Calculated properties

monoclinic AgCuGeSe<sub>3</sub> [Cc], Ag<sub>Cu</sub> defect, in the growth that favours it most by r2SCAN with HSE06 band edges => formation energy at the VBM for charge state 0 0.13 eV
tetragonal LiBeP [P4/nmm], V<sub>Li</sub> defect, in the growth that favours it most by r2SCAN with HSE06 band edges => formation energy at the VBM for charge state 0 0.90 eV, formation energy at the VBM for charge state -1 0.93 eV
orthorhombic Sr<sub>2</sub>MgSb<sub>2</sub> [Cmc2<sub>1</sub>], La<sub>Sr</sub> defect, site 4a at 0 0.03 0, in the growth that favours it most by r2SCAN+rVV10 with HSE06 band edges => formation energy at the VBM for charge state +1 -0.60 eV, formation energy at the VBM for charge state 0 0.74 eV
monoclinic ordered Cd<sub>0.5</sub>Zn<sub>0.5</sub>Te [Cm], Te<sub>Zn</sub> defect, site 2a at 0.75 0 0.42, in the growth that favours it most by r2SCAN+rVV10 with HSE06 band edges => formation energy at the VBM for charge state +2 0.84 eV, formation energy at the VBM for charge state +1 0.88 eV, formation energy at the VBM for charge state 0 1.27 eV, formation energy at the VBM for charge state -1 2.23 eV, formation energy at the VBM for charge state -2 3.40 eV
chalcopyrite AgAlSe<sub>2</sub>, Se<sub>i</sub> defect, in the growth that favours it most by r2SCAN with HSE06 band edges (remark: further charges may be stable) => formation energy at the VBM for charge state +2 1.36 eV, formation energy at the VBM for charge state +1 1.29 eV, formation energy at the VBM for charge state 0 1.76 eV, formation energy at the VBM for charge state -1 3.85 eV, formation energy at the VBM for charge state -2 5.87 eV
Zn2GeSiP4 [I-4], Li on Zn's site, site 2c at 0 0.5 0.25, in the growth that favours it most by r2SCAN with HSE06 band edges => formation energy at the VBM for charge state 0 1.33 eV, formation energy at the VBM for charge state -1 1.36 eV
triclinic C<sub>3</sub>H<sub>4</sub>BN<sub>2</sub>Cl<sub>3</sub> [P-1], O<sub>Cl</sub> defect, site 2i at 0.26 0.25 0.94, in equilibrium with the phases into which the crystal would decompose by r2SCAN+rVV10 with HSE06 band edges => formation energy at the VBM for charge state +1 2.08 eV, formation energy at the VBM for charge state 0 2.79 eV, formation energy at the VBM for charge state -1 4.12 eV
xenotime YPO<sub>4</sub>, Ca<sub>Y</sub> defect, in the growth that favours it most by r2SCAN with HSE06 band edges (remark: further charges may be stable) => formation energy at the VBM for charge state 0 1.71 eV, formation energy at the VBM for charge state -1 2.91 eV
BaTe [P63/mmc], Ba vacancy, in the growth that favours it most by r2SCAN+rVV10 with HSE06 band edges => formation energy at the VBM for charge state +2 2.40 eV, formation energy at the VBM for charge state +1 2.30 eV, formation energy at the VBM for charge state 0 2.42 eV, formation energy at the VBM for charge state -1 2.71 eV, formation energy at the VBM for charge state -2 3.29 eV
Zn5Se4S [R3m], interstitial Se, in the growth that favours it most by r2SCAN with HSE06 band edges => formation energy at the VBM for charge state +2 2.18 eV, formation energy at the VBM for charge state +1 2.11 eV, formation energy at the VBM for charge state -1 5.05 eV
low clinoenstatite MgSiO<sub>3</sub>, Cl<sub>O</sub> defect, site 4e at 0.13 0.02 0.74, in the growth that favours it most by r2SCAN with HSE06 band edges => formation energy at the VBM for charge state +1 -1.31 eV, formation energy at the VBM for charge state 0 4.04 eV, formation energy at the VBM for charge state -1 9.47 eV
wurtzite GaP, Sm<sub>Ga</sub> defect, in the growth that favours it most by r2SCAN with HSE06 band edges => formation energy at the VBM for charge state 0 2.59 eV, formation energy at the VBM for charge state -1 5.14 eV, formation energy at the VBM for charge state -2 7.83 eV
β-Ga<sub>2</sub>Se<sub>3</sub>, V<sub>Ga</sub> defect, site 4a at 0 0.09 0, in the growth that favours it most by r2SCAN with HSE06 band edges => formation energy at the VBM for charge state +1 1.33 eV, formation energy at the VBM for charge state 0 1.77 eV, formation energy at the VBM for charge state -1 1.97 eV, formation energy at the VBM for charge state -2 3.49 eV, formation energy at the VBM for charge state -3 5.21 eV
monoclinic Cu<sub>2</sub>ZrTe<sub>3</sub> [C2/m], N<sub>Te</sub> defect, site 4i at 0.08 0 0.82, in the growth that favours it most by r2SCAN+rVV10 with HSE06 band edges => formation energy at the VBM for charge state 0 1.54 eV, formation energy at the VBM for charge state -1 1.56 eV
orthorhombic CaC<sub>2</sub>O<sub>4</sub> [Pmna], S<sub>O</sub> defect, site 4h at 0 0.47 0.18, in the growth that favours it most by r2SCAN with HSE06 band edges => formation energy at the VBM for charge state 0 0.82 eV, formation energy at the VBM for charge state -1 5.88 eV
orthorhombic ZnInGaO<sub>4</sub> [Cmcm], Al<sub>Zn</sub> defect, in the growth that favours it most by r2SCAN with HSE06 band edges (remark: further charges may be stable) => formation energy at the VBM for charge state +1 -2.15 eV
ZnTe [F-43m], Zn on Te's site, in the growth that favours it most by r2SCAN+rVV10 with HSE06 band edges => formation energy at the VBM for charge state +2 1.19 eV, formation energy at the VBM for charge state +1 1.77 eV, formation energy at the VBM for charge state 0 2.67 eV, formation energy at the VBM for charge state -1 3.95 eV, formation energy at the VBM for charge state -2 5.78 eV, formation energy at the VBM for charge state -3 8.51 eV
tetragonal Ag<sub>2</sub>AlBS<sub>4</sub> [I-4], Ni<sub>Al</sub> defect, in the growth that favours it most by r2SCAN with HSE06 band edges => formation energy at the VBM for charge state +3 0.39 eV, formation energy at the VBM for charge state +2 0.98 eV, formation energy at the VBM for charge state +1 -0.01 eV, formation energy at the VBM for charge state 0 0.41 eV, formation energy at the VBM for charge state -1 1.56 eV, formation energy at the VBM for charge state -2 4.19 eV
Ba2YTaO6 [Fm-3m], K on Ba's site, in the growth that favours it most by r2SCAN with HSE06 band edges (remark: The perfect crystal gains by a distortion that a defect or a carrier set off in another calculation, so it is probably unstable at 0 K, and these numbers are for the undistorted form) => formation energy at the VBM for charge state -1 1.79 eV
alpha-Si<sub>3</sub>N<sub>4</sub>, Ta<sub>i</sub> defect, in the growth that favours it most by r2SCAN with HSE06 band edges (remark: further charges may be stable) => formation energy at the VBM for charge state +5 -0.98 eV, formation energy at the VBM for charge state +4 -1.54 eV, formation energy at the VBM for charge state +3 -1.53 eV, formation energy at the VBM for charge state +2 0.63 eV, formation energy at the VBM for charge state +1 3.40 eV, formation energy at the VBM for charge state 0 8.28 eV
monoclinic C<sub>14</sub>H<sub>14</sub>BrNO<sub>5</sub> [P2<sub>1</sub>], V<sub>Br</sub> defect, in equilibrium with the phases into which the crystal would decompose by r2SCAN+rVV10 with HSE06 band edges => formation energy at the VBM for charge state 0 1.38 eV
SrNiF6 [R-3m], O on F's site, in the growth that favours it most by r2SCAN with HSE06 band edges => formation energy at the VBM for charge state +1 1.68 eV, formation energy at the VBM for charge state 0 2.80 eV
ordered inverse spinel Zn<sub>2</sub>SnO<sub>4</sub> [P4<sub>1</sub>22], Al<sub>Sn</sub> defect, in the growth that favours it most by r2SCAN with HSE06 band edges => formation energy at the VBM for charge state +1 1.12 eV, formation energy at the VBM for charge state -1 2.91 eV
monoclinic GaAl<sub>2</sub>As<sub>3</sub> [Cc], O<sub>As</sub> defect, site 4a at 0.37 0.25 0.63, in the growth that favours it most by r2SCAN with HSE06 band edges (remark: further charges may be stable) => formation energy at the VBM for charge state +1 1.69 eV, formation energy at the VBM for charge state 0 2.90 eV, formation energy at the VBM for charge state -1 4.07 eV
3C-SiC, Cu<sub>Si</sub> defect, in the growth that favours it most by r2SCAN with HSE06 band edges => formation energy at the VBM for charge state +1 4.35 eV, formation energy at the VBM for charge state 0 4.64 eV, formation energy at the VBM for charge state -1 6.24 eV, formation energy at the VBM for charge state -2 8.45 eV, formation energy at the VBM for charge state -3 11.40 eV
KNa2O(OH) [I4mm], Ba on K's site, in the growth that favours it most by r2SCAN with HSE06 band edges => formation energy at the VBM for charge state +1 -1.80 eV, formation energy at the VBM for charge state 0 2.01 eV
rhombohedral RbDyS<sub>2</sub> [R-3m], V<sub>S</sub> defect, in the growth that favours it most by r2SCAN+rVV10 with HSE06 band edges (remark: further charges may be stable) => formation energy at the VBM for charge state +2 -3.26 eV, formation energy at the VBM for charge state +1 -1.49 eV, formation energy at the VBM for charge state 0 1.35 eV
monoclinic Y(SeO<sub>3</sub>)F [P2<sub>1</sub>/m], C<sub>O</sub> defect, site 2e at 0.08 0.25 0.48, in the growth that favours it most by r2SCAN with HSE06 band edges (remark: further charges may be stable) => formation energy at the VBM for charge state +1 5.91 eV, formation energy at the VBM for charge state 0 7.12 eV, formation energy at the VBM for charge state -2 13.75 eV
monoclinic Ca<sub>5</sub>MgTe<sub>6</sub> [C2/m], Mn<sub>Mg</sub> defect, in the growth that favours it most by r2SCAN+rVV10 with HSE06 band edges => formation energy at the VBM for charge state -1 2.62 eV, formation energy at the VBM for charge state -2 5.74 eV
HgZnS2 [Cm], interstitial Hg, in the growth that favours it most by r2SCAN with HSE06 band edges (remark: further charges may be stable) => formation energy at the VBM for charge state +2 -0.46 eV, formation energy at the VBM for charge state +1 1.02 eV, formation energy at the VBM for charge state 0 2.54 eV
tetragonal AgGaGeS<sub>4</sub> [I-4], V<sub>Ag</sub> defect, in the growth that favours it most by r2SCAN with HSE06 band edges (remark: further charges may be stable) => formation energy at the VBM for charge state +1 1.14 eV, formation energy at the VBM for charge state 0 1.08 eV, formation energy at the VBM for charge state -1 1.55 eV
tetragonal CaB<sub>2</sub>C<sub>2</sub> [I4/mcm], C<sub>i</sub> defect, in the growth that favours it most by r2SCAN with HSE06 band edges => formation energy at the VBM for charge state +3 3.88 eV, formation energy at the VBM for charge state +2 3.48 eV, formation energy at the VBM for charge state 0 3.74 eV, formation energy at the VBM for charge state -1 4.54 eV, formation energy at the VBM for charge state -2 5.76 eV